Simulation summary

Within DFT-r2SCAN, Sc5 Se4 Si1 (I4/m) is found to have a twice the first moment of the Eliashberg function α²F(ω) of 174 meV² and an α²F-weighted log-average phonon energy from r2SCAN, including any correction for SOC of 19.7 meV.